[DFT-r2SCAN] CHfSSc (space group P-3m1, #164): reflectance (450 nm) = 36 %, reflectance (550 nm) = 33 %, reflectance (633 nm) = 36 %, reflectance (650 nm) = 36 %
[DFT-r2SCAN] Mg2AgAu2 (space group C2/m): reflectance (450 nm) = 63 %, reflectance (550 nm) = 75 %, reflectance (633 nm) = 75 %, reflectance (650 nm) = 75 %
[DFT-r2SCAN] Ca₂Cu₄LaSi₄ (space group Immm, #71): reflectance (450 nm) = 47 %, reflectance (550 nm) = 43 %, reflectance (633 nm) = 48 %, reflectance (650 nm) = 50 %
[DFT-r2SCAN] Ir₃MgV₂ (space group P4/mmm, #123): reflectance (450 nm) = 59 %, reflectance (550 nm) = 59 %, reflectance (633 nm) = 61 %, reflectance (650 nm) = 61 %
[DFT-r2SCAN] Ru₃V (space group P6₃/mmc, #194): reflectance (450 nm) = 71 %, reflectance (550 nm) = 67 %, reflectance (633 nm) = 65 %, reflectance (650 nm) = 64 %
[r²SCAN+U] SrFeOsO6 (space group P312): reflectance (450 nm) = 29 %, reflectance (550 nm) = 23 %, reflectance (633 nm) = 20 %, reflectance (650 nm) = 19 %
[DFT-r2SCAN] IrRh₃ (space group I4/mmm, #139): reflectance (450 nm) = 78 %, reflectance (550 nm) = 82 %, reflectance (633 nm) = 81 %, reflectance (650 nm) = 81 %
[DFT-r2SCAN] N₃SY₄ (space group P6₃/mmc, #194): reflectance (450 nm) = 18 %, reflectance (550 nm) = 8 %, reflectance (633 nm) = 21 %, reflectance (650 nm) = 29 %
[DFT-r2SCAN] Ni₂Rh₃Y (space group P6/mmm, #191): reflectance (450 nm) = 65 %, reflectance (550 nm) = 67 %, reflectance (633 nm) = 69 %, reflectance (650 nm) = 69 %
[DFT-r2SCAN] Al₂Cr₂MnMo (space group P4mm, #99): reflectance (450 nm) = 53 %, reflectance (550 nm) = 55 %, reflectance (633 nm) = 52 %, reflectance (650 nm) = 52 %
[DFT-r2SCAN] ordered ScGa₀.₅Al₁.₅ (space group Fmmm, #69): reflectance (450 nm) = 52 %, reflectance (550 nm) = 49 %, reflectance (633 nm) = 54 %, reflectance (650 nm) = 55 %
[DFT-r2SCAN] B₇CoTa₃ (space group Cmcm, #63): reflectance (450 nm) = 55 %, reflectance (550 nm) = 60 %, reflectance (633 nm) = 60 %, reflectance (650 nm) = 61 %
[DFT-r2SCAN] YbCuSb (space group P63/mmc): reflectance (450 nm) = 52 %, reflectance (550 nm) = 54 %, reflectance (633 nm) = 49 %, reflectance (650 nm) = 47 %
[DFT-r2SCAN] Au₄Sn₂Sr₃ (space group C2/m, #12): reflectance (450 nm) = 52 %, reflectance (550 nm) = 52 %, reflectance (633 nm) = 53 %, reflectance (650 nm) = 53 %
[DFT-r2SCAN] Ni5AuZn6 (space group Cmmm): reflectance (450 nm) = 42 %, reflectance (550 nm) = 54 %, reflectance (633 nm) = 60 %, reflectance (650 nm) = 61 %
[DFT-r2SCAN] CaGe₄Rh₆ (space group P-6m2, #187): reflectance (450 nm) = 50 %, reflectance (550 nm) = 52 %, reflectance (633 nm) = 55 %, reflectance (650 nm) = 55 %
[r²SCAN+rVV10] CaSr₄Te₈Y₃ (space group R-3m, #166): reflectance (450 nm) = 20 %, reflectance (550 nm) = 14 %, reflectance (633 nm) = 10 %, reflectance (650 nm) = 10 %
[DFT-r2SCAN] AuGe₃La₂Pd₄ (space group P-4m2, #115): reflectance (450 nm) = 42 %, reflectance (550 nm) = 47 %, reflectance (633 nm) = 50 %, reflectance (650 nm) = 52 %
[DFT-r2SCAN] Sr2CaPd7B2 (space group R-3m): reflectance (450 nm) = 48 %, reflectance (550 nm) = 51 %, reflectance (633 nm) = 54 %, reflectance (650 nm) = 54 %
[r²SCAN+rVV10] HfSTe (space group C2/m, #12): reflectance (450 nm) = 29 %, reflectance (550 nm) = 38 %, reflectance (633 nm) = 37 %, reflectance (650 nm) = 36 %
[DFT-r2SCAN] Au₄Ca₂Pt₃ (space group Fmmm, #69): reflectance (450 nm) = 56 %, reflectance (550 nm) = 58 %, reflectance (633 nm) = 59 %, reflectance (650 nm) = 61 %
[DFT-r2SCAN] As₂Bi₂PdPt₇ (space group I4/mmm, #139): reflectance (450 nm) = 58 %, reflectance (550 nm) = 63 %, reflectance (633 nm) = 65 %, reflectance (650 nm) = 65 %
[DFT-r2SCAN] Ba₄Cu₃Ga (space group Pmm2, #25): reflectance (450 nm) = 40 %, reflectance (550 nm) = 55 %, reflectance (633 nm) = 58 %, reflectance (650 nm) = 58 %
[DFT-r2SCAN] Sc6ZnAs2 (space group P-62m): reflectance (450 nm) = 34 %, reflectance (550 nm) = 43 %, reflectance (633 nm) = 51 %, reflectance (650 nm) = 52 %
[DFT-r2SCAN] CoNiP₂Sc (space group I-4m2, #119): reflectance (450 nm) = 48 %, reflectance (550 nm) = 48 %, reflectance (633 nm) = 55 %, reflectance (650 nm) = 55 %
[DFT-r2SCAN] Hf2ZrIn3 (space group Cmmm): reflectance (450 nm) = 45 %, reflectance (550 nm) = 47 %, reflectance (633 nm) = 49 %, reflectance (650 nm) = 49 %
[DFT-r2SCAN] Au₂MgZr (space group P4/mmm, #123): reflectance (450 nm) = 46 %, reflectance (550 nm) = 52 %, reflectance (633 nm) = 55 %, reflectance (650 nm) = 57 %
[DFT-r2SCAN] CoFeHfSc (space group P4mm, #99): reflectance (450 nm) = 47 %, reflectance (550 nm) = 49 %, reflectance (633 nm) = 50 %, reflectance (650 nm) = 50 %
[DFT-r2SCAN] Ag₃YZn₈ (space group P3m1, #156): reflectance (450 nm) = 62 %, reflectance (550 nm) = 65 %, reflectance (633 nm) = 70 %, reflectance (650 nm) = 70 %
[DFT-r2SCAN] AuScZn₄ (space group P6/mmm, #191): reflectance (450 nm) = 55 %, reflectance (550 nm) = 53 %, reflectance (633 nm) = 60 %, reflectance (650 nm) = 61 %
[DFT-r2SCAN] AuCuPd₂Ti (space group P2₁/m, #11): reflectance (450 nm) = 60 %, reflectance (550 nm) = 56 %, reflectance (633 nm) = 58 %, reflectance (650 nm) = 58 %
[DFT-r2SCAN] FeGeNb (space group P4/nmm, #129): reflectance (450 nm) = 50 %, reflectance (550 nm) = 55 %, reflectance (633 nm) = 55 %, reflectance (650 nm) = 55 %